Compound	Symmetry	Functional	Unit-cell volume [Å³]	Number of atoms in the cell
Rh2Cu	I4/mcm	PBE	166.6	12